[r²SCAN] LaCoC2 (No. 38): net moment = 0.00 μB/formula unit